Calculated properties

GGA-PBEsol gives MgRh$_3$B (#194) a lowest zone-centre optic mode frequency (negative when imaginary) of 65.60 1/cm, a phonon-limited basal-plane resistivity at room temperature of 36.16 micro-ohm cm, a phonon-induced electrical resistivity in the c direction at room temperature of 20.51 micro-ohm cm, an electron-phonon coupling strength λ of 0.446 and an electron mean free path at room temperature of 3.594 nm. SevenNet-l3i5 (machine-learned potential) predicts that Nb$_6$Cr (#12) ([100] axis strained uniaxially by +0.5%) has a lowest zone-centre optic mode frequency (negative when imaginary) of 84.54 1/cm. GGA-PBEsol gives La$_3$ZnIn$_2$ (#123) a lowest zone-centre optic mode frequency (negative when imaginary) of 61.23 1/cm. GGA-PBEsol predicts that Mo$_2$Si$_3$C$_5$ (#160) (+2% isotropic strain within the (0001) plane) has a lowest zone-centre optic mode frequency (negative when imaginary) of 75.42 1/cm. GGA-PBEsol predicts that NaRa2O6Br (Fm-3m) (-1% biaxial strain in the (001) plane) has a lowest zone-centre optic mode frequency (negative when imaginary) of 91.02 1/cm. PET-MAD-S 1.6 (machine-learned potential) gives ScPdAg (#63) a lowest zone-centre optic mode frequency (negative when imaginary) of 61.14 1/cm. GGA-PBEsol predicts that SrSi2-type barium silicide (-1.2% isotropic strain within the (001) plane) has a lowest zone-centre optic mode frequency (negative when imaginary) of 55.77 1/cm. r²SCAN gives AgZn2InSe4 (I-42m) (-4.5% biaxial strain in the (001) plane, other dimensions held) a lowest zone-centre optic mode frequency (negative when imaginary) of 27.48 1/cm. r²SCAN gives CsI (P63/mmc) a lowest zone-centre optic mode frequency (negative when imaginary) of 40.06 1/cm. HSE gives HgZn$_4$S$_3$Te$_2$ (#44) a lowest zone-centre optic mode frequency (negative when imaginary) of 25.66 1/cm. r²SCAN gives In$_4$GaPAs$_4$ (#44) a lowest zone-centre optic mode frequency (negative when imaginary) of 45.43 1/cm. r²SCAN predicts that Rb$_4$SSe (#123) ((001) in-plane biaxial strain of +1%, no out-of-plane cell relaxation) has a lowest zone-centre optic mode frequency (negative when imaginary) of 47.15 1/cm, an average ε$_∞$ of 3.033, a static refractive index n(0) averaged over directions of 1.742 and a birefringence n$_∥$ − n$_⊥$ relative to the optic axis of 0.000. PET-OMat-S (machine-learned potential) gives CoNiSn$_4$ (#166) a lowest zone-centre optic mode frequency (negative when imaginary) of 70.98 1/cm. r²SCAN predicts that Cs5H3F2 (C2/m) has a lowest zone-centre optic mode frequency (negative when imaginary) of 35.89 1/cm, an average ε$_∞$ of 2.641 and a static refractive index n(0) averaged over directions of 1.625. PET-MAD-S 1.6 (machine-learned potential) predicts that V2Ru3Zn (P4/mmm) has a lowest zone-centre optic mode frequency (negative when imaginary) of 94.40 1/cm. GGA-PBEsol gives MgInAlTe$_4$ (#82) a lowest zone-centre optic mode frequency (negative when imaginary) of 50.75 1/cm, an average ε$_∞$ of 8.094 and a static refractive index n(0) averaged over directions of 2.845. MACE-MPA-0 (machine-learned potential) predicts that ZrTi2O (Cmmm) has a lowest zone-centre optic mode frequency (negative when imaginary) of 104.8 1/cm. r²SCAN predicts that Li5Pt (P-62m) has a lowest zone-centre optic mode frequency (negative when imaginary) of 128.6 1/cm. r²SCAN predicts that Ti$_3$Zn$_2$Sn (#123) (same cell size and shape as Ti$_3$Zn$_2$Ga) has a lowest zone-centre optic mode frequency (negative when imaginary) of 97.29 1/cm. HSE gives chalcopyrite silver indium disulfide (#122) ([100] axis strained uniaxially by +1%) a lowest zone-centre optic mode frequency (negative when imaginary) of 38.55 1/cm. PET-MAD-S 1.6 (machine-learned potential) predicts that dinickel boride (#140) (external pressure of 4.5 GPa) has a lowest zone-centre optic mode frequency (negative when imaginary) of 138.5 1/cm. LDA predicts that ScAu$_2$Sn (#123) has a lowest zone-centre optic mode frequency (negative when imaginary) of 62.02 1/cm. GGA-PBEsol predicts that Al$_2$NP (#160) (-4.5% isotropic strain within the (0001) plane) has a lowest zone-centre optic mode frequency (negative when imaginary) of 141.2 1/cm. r²SCAN gives BaCaPd$_2$O$_6$ (#38) a lowest zone-centre optic mode frequency (negative when imaginary) of 93.81 1/cm.